Task: estimate the DFT-r2SCAN result for InMgHo [P$\bar{6}$2m, no. 189].
Answer: V$_{zz}$ at the Mg nucleus 0.24 ×10²¹ V/m², Mg-site field-gradient asymmetry parameter 0.37, absolute value of the nuclear quadrupole coupling constant of magnesium 1.16 MHz and highest zero-field quadrupole resonance frequency of the Mg nuclei 0.340 MHz

Task: estimate the DFT-r2SCAN result for Pb$_2$HgMg$_6$ [P$\bar{6}$2m, no. 189].
Answer: V$_{zz}$ at the Pb nucleus 42.6 ×10²¹ V/m² and Pb-site field-gradient asymmetry parameter 0.00

Task: estimate the r²SCAN+rVV10 result for francium ruthenium oxide (Fr4RuO4) [I4/m].
Answer: V$_{zz}$ at the Fr nucleus 23.0 ×10²¹ V/m², Fr-site field-gradient asymmetry parameter 0.24, V$_{zz}$ at the Ru nucleus 0.52 ×10²¹ V/m², Ru-site field-gradient asymmetry parameter 0.00, absolute value of the nuclear quadrupole coupling constant of ruthenium 5.83 MHz and highest zero-field quadrupole resonance frequency of the Ru nuclei 1.75 MHz

Q: What does DFT-r2SCAN give for Sn$_2$AlY$_2$ [Immm, no. 71]?
A: The V$_{zz}$ at the Sn nucleus is 16.6 ×10²¹ V/m² and the Sn-site field-gradient asymmetry parameter is 0.92.

Task: estimate the DFT-r2SCAN result for Ir$_3$Fe$_2$Y$_2$B$_4$ [Fmmm, no. 69].
Answer: V$_{zz}$ at the Y nucleus 7.30 ×10²¹ V/m², Y-site field-gradient asymmetry parameter 0.77, V$_{zz}$ at the Fe nucleus -8.05 ×10²¹ V/m², Fe-site field-gradient asymmetry parameter 0.29, V$_{zz}$ at the B nucleus 1.05 ×10²¹ V/m² and B-site field-gradient asymmetry parameter 0.75

Task: estimate the DFT-r2SCAN result for BaLaB$_2$O$_6$ [R$\bar{3}$, no. 148].
Answer: V$_{zz}$ at the O nucleus 2.42 ×10²¹ V/m², O-site field-gradient asymmetry parameter 0.80, absolute value of the nuclear quadrupole coupling constant of oxygen 1.50 MHz and highest zero-field quadrupole resonance frequency of the O nuclei 0.411 MHz

Task: estimate the r²SCAN+rVV10 result for Cs3Pb2Br7 [I4/mmm].
Answer: V$_{zz}$ at the Pb nucleus -4.53 ×10²¹ V/m² and Pb-site field-gradient asymmetry parameter 0.00

Task: estimate the DFT-r2SCAN result for InPd$_8$Te$_2$ [C2/m, no. 12].
Answer: V$_{zz}$ at the In nucleus -4.02 ×10²¹ V/m², In-site field-gradient asymmetry parameter 0.71, absolute value of the nuclear quadrupole coupling constant of indium 75.0 MHz, highest zero-field quadrupole resonance frequency of the In nuclei 12.0 MHz, V$_{zz}$ at the Te nucleus -7.42 ×10²¹ V/m² and Te-site field-gradient asymmetry parameter 0.80

Task: estimate the DFT-r2SCAN result for YGe$_2$TaO$_8$ [I$\bar{4}$m2, no. 119].
Answer: V$_{zz}$ at the Y nucleus 11.6 ×10²¹ V/m², Y-site field-gradient asymmetry parameter 0.00, V$_{zz}$ at the Ta nucleus -1.50 ×10²¹ V/m², Ta-site field-gradient asymmetry parameter 0.00, absolute value of the nuclear quadrupole coupling constant of tantalum 115 MHz and highest zero-field quadrupole resonance frequency of the Ta nuclei 24.7 MHz

Task: estimate the DFT-r2SCAN result for CrFe2Ni [I4/mmm].
Answer: V$_{zz}$ at the Ni nucleus -3.65 ×10²¹ V/m², Ni-site field-gradient asymmetry parameter 0.00, absolute value of the nuclear quadrupole coupling constant of nickel 14.3 MHz and highest zero-field quadrupole resonance frequency of the Ni nuclei 7.15 MHz

Task: estimate the DFT-r2SCAN result for Zr4Rh3Ge [Pm].
Answer: V$_{zz}$ at the Ge nucleus 4.57 ×10²¹ V/m², Ge-site field-gradient asymmetry parameter 0.65, absolute value of the nuclear quadrupole coupling constant of germanium 21.7 MHz and highest zero-field quadrupole resonance frequency of the Ge nuclei 3.49 MHz

Q: What does DFT-r2SCAN give for YSc2MgC [P4/mmm]?
A: The V$_{zz}$ at the Y nucleus is -16.3 ×10²¹ V/m², the Y-site field-gradient asymmetry parameter is 0.00, the V$_{zz}$ at the Sc nucleus is -10.6 ×10²¹ V/m², the Sc-site field-gradient asymmetry parameter is 0.09, the absolute value of the nuclear quadrupole coupling constant of scandium is 56.6 MHz and the highest zero-field quadrupole resonance frequency of the Sc nuclei is 12.1 MHz.